formula  space group  functional  result
Cl6 Li2 Te1  P-31m  r²SCAN+rVV10  volume of the unit cell (9 atoms) 207.1 Å³
MnP-type PtSi  -  DFT (r2SCAN)  unit cell volume (Z = 4) 120.6 Å³
GaSiCN  P3m1  DFT-LDA  cell volume V (4 atoms) 42.98 Å³; volume per atom 10.74 Å³
Cd1 Mg1 Se2  I-42d  hybrid DFT (HSE06)  unit-cell volume 442.0 Å³; number of formula units Z 4; volume per atom 27.63 Å³
Br1 Cl2 Ge1 K1  P2<sub>1</sub>/m  r²SCAN+rVV10  cell volume 287.7 Å³; number of atoms in the cell 10; volume per atom 28.77 Å³
C3 Hf4  R-3m  DFT (r2SCAN)  volume of the conventional unit cell (hexagonal axes) 298.2 Å³; number of formula units Z 3; volume per atom 14.20 Å³
C22H20N4O6  P-1  r²SCAN+rVV10  conventional cell volume (Z = 1) 489.3 Å³
ordered Ge<sub>0.25</sub>Si<sub>0.75</sub>  P-4m2  DFT (PBEsol)  conventional cell volume 83.06 Å³; number of atoms in the cell 4
As1 B2 Sb1  R3m  DFT-LDA  cell volume V (hexagonal axes) 368.7 Å³; number of formula units Z 6
Co2 Cu1 Ni3  C2/m  EAM (force field)  volume of the unit cell 133.5 Å³; number of formula units Z 2
Te5 Zr2  Pmma  r²SCAN+rVV10  volume of the unit cell (Z = 2) 465.5 Å³
Au1 Br2 Cs3  Immm  optPBE-vdW  volume of the unit cell 591.5 Å³; number of atoms in the cell 12; volume per atom 49.29 Å³
In1 N5 Ti4  P-3m1  DFT (r2SCAN)  unit-cell volume (Z = 2) 210.8 Å³; volume per atom 10.54 Å³
Nb2 Tc1 W1  Fm-3m  r²SCAN+rVV10  cell volume V 260.8 Å³; number of atoms in the cell 16; volume per atom 16.30 Å³
Al6 Ba1 Eu1 Ru4  P6/mmm  DFT (PBEsol)  cell volume 216.9 Å³; number of formula units Z 1
Fe1 Mn2 Ni1  Pmm2  MEAM (force field)  conventional cell volume (4 atoms) 47.68 Å³